Within r²SCAN, Co5ZnAl2B2 (P4/mbm) is found to have an electrons per atom (filled shells, B 2p) of 2.7 and a band centre from the Fermi level (filled shells, B 2p) of -4.88 eV.
Within r²SCAN, orthorhombic LaIr2B2 (Fddd) is found to have an electrons per atom (filled shells, B 2p) of 2.4 and a band centre from the Fermi level (filled shells, B 2p) of -4.44 eV.